r2SCAN+rVV10 gives a film of hexagonal GaN (10-10) on cubic ScN (100) a work per unit area to separate the interface into two free surfaces of 1.24 J/m^2, a shortest interatomic distance across the interface of 2.09 Å and a potential step due to the interface dipole of 1.10 eV.

r2SCAN+rVV10 predicts that a film of cubic LaSn3 (100) on monoclinic HfO2 (11-1) (remark: this method failed a lab check: work of separation) has a work per unit area to separate the interface into two free surfaces of 1.12 J/m^2.

r2SCAN+rVV10 gives a film of fluorite CaF2 (111) on hexagonal WS2 (0001) a work per unit area to separate the interface into two free surfaces of 0.248 J/m^2, a shortest interatomic distance across the interface of 2.98 Å and a potential step due to the interface dipole of 0.132 eV.

r2SCAN+rVV10 predicts that a film of rock-salt TmN (100) on cubic GaSb (110) has a work per unit area to separate the interface into two free surfaces of 0.55 J/m^2, a shortest interatomic distance across the interface of 2.02 Å and a potential step due to the interface dipole of -1.55 eV.

r2SCAN+rVV10 predicts that a film of bcc Ta (111) on tetragonal BaMoO4 (001) (remark: this method failed a lab check: work of separation) has a work per unit area to separate the interface into two free surfaces of 2.22 J/m^2.

r2SCAN+rVV10 predicts that a film of rhombohedral MoB2 (01-12) on trigonal Rb2PtC2 (10-10) (remark: this method failed a lab check: work of separation) has a work per unit area to separate the interface into two free surfaces of 0.87 J/m^2.

r2SCAN+rVV10 predicts that a film of α-Ti3SiC2 (0001) on cubic CoSi2 (110) has a work per unit area to separate the interface into two free surfaces of 4.82 J/m^2, a shortest interatomic distance across the interface of 2.31 Å and a contact potential difference of -0.18 eV.

r2SCAN+rVV10 predicts that a film of SiC (111)B [F-43m] on rhombohedral Ba3Nb2O8 (0001) has a work per unit area to separate the interface into two free surfaces of 1.96 J/m^2 and a shortest interatomic distance across the interface of 1.64 Å.

r2SCAN+rVV10 predicts that a film of cubic GaSb (110) on cubic PbS (100) has a work per unit area to separate the interface into two free surfaces of 0.480 J/m^2 and a shortest interatomic distance across the interface of 2.40 Å.

r2SCAN+rVV10 predicts that a film of cubic InAs (110) on rhombohedral Ba3W2O9 (01-12) has a work per unit area to separate the interface into two free surfaces of 0.575 J/m^2, a shortest interatomic distance across the interface of 2.29 Å and a potential step due to the interface dipole of 1.25 eV.

r2SCAN+rVV10 predicts that a film of hexagonal WC (10-11) on orthorhombic Ir2Si (001) has a work per unit area to separate the interface into two free surfaces of 4.72 J/m^2, a shortest interatomic distance across the interface of 2.14 Å and a contact potential difference of -0.918 eV.

r2SCAN+rVV10 predicts that C2/m MnPS3(001) on R-3 CaPtF6(01-12) has a work per unit area to separate the interface into two free surfaces of 0.245 J/m^2, a shortest interatomic distance across the interface of 2.95 Å and a potential step due to the interface dipole of -0.0464 eV.

r2SCAN+rVV10 predicts that R3m InGaZnO4(11-20) on R-3 ZnPtF6(01-12) has a work per unit area to separate the interface into two free surfaces of 0.644 J/m^2, a shortest interatomic distance across the interface of 1.89 Å and a potential step due to the interface dipole of -1.68 eV.

r2SCAN+rVV10 gives a film of hexagonal AlN (0001)A on hexagonal K3Bi (0001) a work per unit area to separate the interface into two free surfaces of 1.30 J/m^2, a shortest interatomic distance across the interface of 2.57 Å and a potential step due to the interface dipole of 1.69 eV.

r2SCAN+rVV10 gives Mg (0001) on Ta2C (0001) a reversible work per unit area to separate the interface into two free surfaces of 2.76 J/m^2, a work of adhesion (capped at twice the metal surface energy) of 1.33 J/m^2, a contact angle (CA) of 0 ° and an equilibrium interfacial distance d0 of 2.44 Å.

r2SCAN+rVV10 predicts that a film of tetragonal TaO2 (100) on rhombohedral CuRhO2 (11-20) (remark: this method failed a lab check: work of separation) has a work per unit area to separate the interface into two free surfaces of 2.60 J/m^2.